Simulation summary

When Hf4TaC5 in I4/m is calculated with PET-OMat-S (machine-learned potential), the unit cell volume is 244.5 Å³ and the number of formula units Z is 2. We ran PET-OMat-S (machine-learned potential) on Si₂CGe in R3m and found that its unit cell volume (hexagonal axes, Z = 3) is 184.0 Å³. We ran r²SCAN+rVV10 on Ba₆PN₂ in C2/m and found that its unit cell volume (18 atoms) is 707.2 Å³. When Fr₂N₂Br in C2/m is calculated with r2SCAN, the unit cell volume is 370.1 Å³ and the number of formula units Z is 2.